Crystal	Symmetry	Method	Real part ε1 of the complex permittivity for 633 nm light	Optical dielectric constant (imaginary part, 633 nm)
tetragonal Ru5NiSc2B2	P4/mbm, no. 127	r2SCAN meta-GGA	-12	20